First-principles data

Bi4O7 [P-1, no. 2] / G0W0@r2SCAN (with r2SCAN's spin-orbit coupling added) / calculated G0W0+SOC direct band gap: 2.50 eV / calculated difference between the direct and fundamental band gaps (G0W0+SOC): 0.15 eV
KBrO4 [I41/a] / G0W0@r2SCAN (with r2SCAN's spin-orbit coupling added) / calculated G0W0+SOC direct band gap: 7.77 eV / calculated difference between the direct and fundamental band gaps (G0W0+SOC): 0.08 eV